DFT results

ZrNi6Si4 (P-6m2) / LDA / volume of the unit cell: 128.7 Å³ / number of formula units Z: 1 / volume per atom: 11.70 Å³
ordered Cd0.75Mg0.25S0.25Se0.75 (Pm) / PBEsol / cell volume V: 213.6 Å³ / number of atoms in the cell: 8
OsYO4 (P2_1/c) / HSE06 / conventional cell volume: 289.9 Å³ / number of formula units Z: 4
bcc chromium / r2SCAN / unit-cell volume (2 atoms): 25.98 Å³
NaNbRhIn (F-43m) / r2SCAN+SOC / unit cell volume: 272.6 Å³ / number of formula units Z: 4 / volume per atom: 17.04 Å³
SnGa2Ni2 (P-3m1) / CHGNet 0.3.0 (machine-learned potential) / volume of the unit cell: 78.69 Å³ / number of formula units Z: 1
Bi2CuCs5 (R-3m) / PET-MAD-S 1.6 (machine-learned potential) / unit cell volume (hexagonal axes, Z = 3): 1095 Å³
GaBaP2O8 (C2/m) / MACE-MPA-0 (machine-learned potential) / volume of the unit cell (24 atoms): 343.5 Å³ / volume per atom: 14.31 Å³
AlIn2Hf4N2 (P6_3/mmc) / r2SCAN+rVV10 / unit cell volume: 303.7 Å³ / number of atoms in the cell: 18
FeRh4Si2 (R-3m) / PBEsol / volume of the unit cell (hexagonal axes): 282.6 Å³ / number of formula units Z: 3 / volume per atom: 13.46 Å³
Ir2RhZr3 (Immm) / r2SCAN / cell volume (12 atoms): 219.4 Å³
HfMoCN (I-4m2) / PBEsol / volume of the conventional unit cell: 174.8 Å³ / number of formula units Z: 4
Mo3Pt5 (Cmmm) / r2SCAN / volume of the conventional unit cell: 243.6 Å³ / number of atoms in the cell: 16
lithium trivanadate (LiV3O8) (P2_1/m) / HSE06+D3 / unit-cell volume (Z = 2): 258.7 Å³ / volume per atom: 10.78 Å³
W3Ge5As (C2) / PET-MAD-S 1.6 (machine-learned potential) / unit cell volume: 269.5 Å³ / number of formula units Z: 2 / volume per atom: 14.97 Å³
Ga2Sb4N3P3 (P3m1) / r2SCAN+SOC / cell volume: 249.1 Å³ / number of formula units Z: 1